{"formula": "BaPdIn2", "sg": "Cmcm", "xc": "r2SCAN meta-GGA", "remark": "metallic, and in good metals electrons carry most of the heat", "ratio of bulk to shear moduli (K/G)": 2.08, "speed of longitudinal sound waves [km s⁻¹]": 3.20, "transverse elastic wave velocity vt [km s⁻¹]": 1.73, "Debye sound velocity vD [km s⁻¹]": 1.93, "Debye temp. [K]": 191, "κph,min [W/m·K]": 0.41}
{"formula": "SrAu2Si2", "sg": "I4/mmm", "case": "(101) face, terminated by a half layer of Sr over Au", "xc": "r2SCAN meta-GGA", "surface formation energy [J/m2]": 0.87}
{"formula": "AgScP2Se6", "sg": "P-31c", "case": "Se-site Cl", "xc": "r2SCAN+rVV10 with HSE06 band edges", "zero-phonon line (ZPL) for electron capture at q = 0 [eV]": 1.35, "E_rel (e⁻ capture at q = 0) [eV]": 0.33, "mean phonon energy Eph for capture of an electron by the 0 charge state [meV]": 32, "classical energy barrier to non-radiative electron capture by the defect in charge state 0 [eV]": 0.79, "emission peak energy for radiative electron capture in charge state 0 [eV]": 1.02, "emission FWHM at room temperature for electron capture in charge state 0 [eV]": 0.33}
{"formula": "α-cuprous aluminum tetrachloride", "case": "Al vacancy", "xc": "r2SCAN with HSE06 band edges", "no. of unpaired electrons for defect charge -2": 1, "no. of unpaired electrons for defect charge -3": 0.00}
{"formula": "Ca8Pt2In", "sg": "C2/m", "xc": "r2SCAN meta-GGA", "plasma frequency [eV]": 2.44, "Fermi-surface rms average of vF [×10⁵ m/s]": 3.44, "ρ·λ [×10⁻¹⁶ Ω m²]": 30.3, "smallest principal plasma frequency [eV]": 2.27, "max. plasma freq. [eV]": 2.73, "figure of merit ρλ along the optimal transport axis [×10⁻¹⁶ Ω m²]": 25.0}
{"formula": "Sc2VB6", "sg": "P6/mmm", "xc": "r2SCAN meta-GGA", "unscreened plasma energy of the conduction electrons [eV]": 3.70, "smallest principal value of unscreened ħω_p [eV]": 3.34, "lowest volume plasmon energy Ep [eV]": 21.53, "solar energy absorption of an opaque layer [%]": 50, "luminous transmittance of a 10 nm thick film [%]": 26, "hyperbolic bandwidth [eV]": 0.00}
{"formula": "Rb2CeU3O12", "sg": "R-3m", "xc": "r2SCAN meta-GGA", "number of electrons in occupied 4p states per Rb atom": 6.0, "occupied Rb 4p band center relative to the valence band maximum [eV]": -9.54, "number of electrons in occupied 5d states per Ce atom": 1.3, "occupied Ce 5d band center relative to the valence band maximum [eV]": -2.71, "number of electrons in occupied 4f states per Ce atom": 0.9, "occupied Ce 4f band center relative to the valence band maximum [eV]": -1.26}
{"formula": "Ti2In2N", "sg": "R-3m", "case": "(10-14) face, terminated by TiIn over N", "xc": "r2SCAN meta-GGA", "tensile surface stress τ averaged over in-plane directions [N/m]": 1.8}